r²SCAN run on Y2Mg3Co2 in Cmmm finished: nearest-neighbour spacing d(Co–Co) = 2.22 Å, NN Y–Co separation = 2.90 Å, NN Mg–Co separation = 2.99 Å, nearest-neighbour spacing d(Mg–Mg) = 3.20 Å
r²SCAN run on LaFeN2 in P3121, at a temperature of 600 K finished: heat-carrier mean free path (median) = 40 nm, median group velocity of heat-carrying phonons = 3.0 km s⁻¹, median τ of heat-carrying phonons = 13 ps
HSE06 run on chromium tetraboride in Immm, -1.6% strain applied along the [100] axis finished: calculated electronic band gap = 0.0 eV
AFQMC on cohesion (against r2SCAN) run on CaAl2Se2S2 in Ama2 finished: AFQMC correction to E_coh = 0.04 eV/atom
r2SCAN+rVV10 run on La2CoGaBi in P4/mmm finished: imaginary part of the interband dielectric function at 0.5 eV = 26, imaginary part of the interband dielectric function at 0.75 eV = 20, imaginary part of the interband dielectric function at 1 eV = 14, imaginary part of the interband dielectric function at 1.25 eV = 20, imaginary part of the interband dielectric function at 1.5 eV = 18, imaginary part of the interband dielectric function at 2 eV = 20
r2SCAN with HSE06 band edges run on wurtzite beryllium selenide in P63mc, substitutional fluorine on the selenium site finished: E_ZPL (hole capture, initial charge 0) = 2.74 eV, Franck–Condon shift for hole capture at charge 0 = 0.71 eV, mean phonon energy E_ph for capture of a hole by the 0 charge state = 47 meV, Huang–Rhys factor S (lower bound, hole capture, q = 0) = 15.3, classical energy barrier for hole capture by multiphonon emission at charge 0 = 1.45 eV, emission peak energy for radiative hole capture in charge state 0 = 2.03 eV
r²SCAN run on Rb3Co(CN)6 in P21/c finished: static dielectric constant = 5
r2SCAN+rVV10 run on K2HfBr2Cl4 in C2/m finished: ΔE_f = -2.2 eV/atom
r²SCAN run on Sc2Te in Immm finished: plasma frequency = 2.12 eV, rms Fermi velocity ⟨v_F²⟩^(1/2) = 2.74 ×10⁵ m/s, resistivity–mean free path product (ρλ) = 32.0 ×10⁻¹⁶ Ω m², plasma frequency along the direction where it is lowest = 1.64 eV, maximum Drude plasma frequency = 2.66 eV, ρλ product along the best axis = 20.1 ×10⁻¹⁶ Ω m²
PBEsol run on Nb2Ru5Ni in Pmmm finished: atomic volume = 14 A^3/atom
AMSET (on r2SCAN's bands) run on Cu2ZnSiTe4 in I-4, wavelength: 630, thickness: 500, diameter: 5, bias: 0, gap: HSE06, bands: semilocal finished: electron mobility in the photodiode = 509.8 cm² V⁻¹ s⁻¹, photodiode hole mobility μ_h = 298.0 cm² V⁻¹ s⁻¹
BLYP run on Ca2Ag in I4/mmm finished: lowest optical phonon frequency at Γ (imaginary shown as negative) = 112.3 cm⁻¹
SOGGA11 run on AuIn2 in Fm-3m, +1.5% uniaxial strain along [110] finished: lowest optical phonon frequency at Γ (imaginary shown as negative) = 117.6 cm⁻¹
r²SCAN run on Tl4PbU3O12 in Im-3m finished: splitting of the top two valence bands = 0.37 eV
r2SCAN+rVV10 run on Cs2Li3GaSe4 in Ibam finished: EFG tensor eigenvalue V_zz for Cs = -2.59 ×10²¹ V/m², cesium electric field gradient (EFG) asymmetry parameter = 0.65, absolute value of the nuclear quadrupole coupling constant of cesium = 0.215 MHz, max. NQR freq. (Cs) = 0.044 MHz, EFG tensor eigenvalue V_zz for Ga = 0.81 ×10²¹ V/m², gallium electric field gradient (EFG) asymmetry parameter = 0.34
r²SCAN run on Sc4Co4Ge7 in I4/mmm finished: width of the energy window where the principal components of Re ε differ in sign = 0.00 eV, chroma = 2, CIE 1976 lightness (L*) = 74, a* = 1, b* = 2, lowest plasma energy E_p over electric-field directions = 1.32 eV
MACE-MPA-0 (machine-learned potential) run on Ag2SnCdCl6 in R3 finished: lowest optical phonon frequency at Γ (imaginary shown as negative) = 31.54 cm⁻¹
r2SCAN+U run on Rb2BaCr3F12 in R-3m finished: NN Cr–F separation = 1.91 Å, NN Ba–F separation = 2.66 Å, NN Rb–F separation = 2.73 Å
r2SCAN+U run on LiCoPaO4 in Imma finished: E(VB) − E(VB−1) in the spin channel of the valence-band maximum = 0.00 eV
r²SCAN run on cerium metal in Cmcm finished: partial DOS of Ce 5d states at E_F per eV and Ce atom = 0.51, partial DOS of Ce 4f states at E_F per eV and Ce atom = 1.45
r2SCAN+rVV10 run on USb2S6 in C2/m finished: NN Sb–S separation = 2.49 Å, NN U–S separation = 2.51 Å
r²SCAN run on LuAP in R-3c, using the LaAlO3 cell parameters finished: lowest optical phonon frequency at Γ (imaginary shown as negative) = -133.6 cm⁻¹, average ε_∞ = 3.929, n_avg (long-wavelength limit, mean over directions) = 1.982, birefringence n_∥ − n_⊥ relative to the optic axis = -0.036; vs experiment: unstrained LuAlO3 (Pnma): refractive index = 1.94 (single crystal, at 365 nm, Ce-activated)
r²SCAN run on MgCdO2 in R-3m finished: bandgap temperature coefficient dE_g/dT at 300 K = -0.67 meV/K, energy gap shift due to zero-point motion = -405 meV, vibrational correction to the energy gap at 300 K including zero-point motion = -504 meV, change in band gap from 0 to 300 K = -99 meV, average high-frequency dielectric constant ε_∞ = 4.20
r2SCAN+U run on BaVF4 in Cmc21 finished: ΔE_f = -3.6 eV/atom
HSE06 run on corundum (aluminum oxide), substitutional carbon on the aluminum site (remark: the host may rearrange around C_Al(-3)) finished: (-1/-3) CTL above the VBM = 6.09 eV, (-1/-3) CTL below the CBM = 2.02 eV
r²SCAN run on Na3WO4Cl in P4/nmm, at 300 K finished: heat-carrier mean free path (median) = 5.0 nm, median τ of heat-carrying phonons = 2.6 ps
r2SCAN+U+rVV10 run on Na2Mn3Br8 in R-3m finished: energy above the ground-state hull = 21 meV atom⁻¹, crystal density = 3.89 g/cm³
r2SCAN+rVV10 run on Co4Ni5 (001) surface in I4/mmm, 5.2 Å thick film finished: net magnetic moment μ = 1.3 μB/atom
r²SCAN run on CuCd2Zn4AlS8 in P-42m finished: calculated electronic band gap = 1.6 eV
r2SCAN+rVV10 run on SrSc2Se4 in Cmcm finished: per-atom electron population of the occupied Sc(3d) states = 1.6, per-atom electron population of the occupied Se(4p) states = 4.9, band center ε_4p − E_VBM of occupied Se states = -2.31 eV
PET-OMat-S (machine-learned potential) run on WIr2Cu in I4/mmm finished: lowest optical phonon frequency at Γ (imaginary shown as negative) = 119.0 cm⁻¹
r²SCAN run on SrSn4 (001) surface in Cmcm, outermost layer Sn, subsurface Sn and SrSn and, on the other side, outermost layer Sn, subsurface SrSn finished: γ_avg = 0.52 J m⁻², mean tensile surface stress τ (in-plane average) = 0.8 N/m